formula	space group	method	result
Mg2ZnWN4	Pmn21, No. 31	PBEsol, static, by perturbation theory	static powder SHG coefficient 5.48 pm/V; largest static nonlinear optical coefficient d for parallel polarisations 6.34 pm/V
CaIr3GaGe	P-6m2, No. 187	r2SCAN meta-GGA	magnetic moment per atom 0.00 μB/atom
TaNbSe5	I4mm	DFT (PBEsol)	density of states N(E) averaged over approximately EF ± 0.2 eV 0.527 states/eV per atom
Ta5C4	I4/m	DFT (PBE)	density 14.39 g cm⁻³; energy above the lowest-energy combination of other phases 23 meV atom⁻¹; cohesive energy 8.63 eV per atom; D(EF) 0.33 per eV per atom